With r2SCAN, we obtain for KCrSe$_{2}$ [R$\bar{3}$m, rhombohedral] (at 600 K) a lattice component of thermal conductivity (κ$_{l}$) of 3.1 W m-1 K-1, a monoisotopic lattice thermal conductivity of 3.1 W m-1 K-1, a phonon thermal conductivity for a grain size of 100 nm of 2.7 W m-1 K-1, a phononic thermal diffusivity of 1.8 mm²/s, an isochoric heat capacity Cv of 1.74 MJ/(m³ K) and an anharmonic phonon linewidth as a percentage of phonon frequency (weighted by heat capacity) of 2.4.

With r2SCAN, we obtain for MgZn$_{2}$F$_{6}$ [P$\bar{3}$1m, trigonal] (at 300 K) a κ$_{L}$ along a of 6.1 W m-1 K-1, a phonon thermal conductivity along b of 6.1 W m-1 K-1 and a LTC along the c-axis of 6.0 W m-1 K-1.

With r2SCAN, we obtain for SrMn$_{2}$As$_{2}$ [I4/mmm, tetragonal] (at 600 K) a κ$_{L}$ along a of 1.8 W m-1 K-1, a phonon thermal conductivity along b of 1.8 W m-1 K-1 and a LTC along the c-axis of 0.85 W m-1 K-1.

Calculations on TaRu3 [P-6m2] (at 600 K) with r2SCAN (remark: metallic, and in good metals electrons carry most of the heat; by r2SCAN, their part is 32 W/(m K) at 300 K; the lattice part leaves out scattering by electrons, so may be too high) yield a κ$_{L}$ along a of 7.7 W m-1 K-1, a phonon thermal conductivity along b of 7.7 W m-1 K-1 and a LTC along the c-axis of 3.1 W m-1 K-1.